Simulation summary

Crystal & Symmetry & System & Theory & Uniaxial stress, positive in tension [GPa] \\
\hline
BaSr$_{2}$CaSe$_{4}$ & P2/m & -3% uniaxial strain along [100], other dimensions held & r2SCAN meta-GGA & -2.588 \\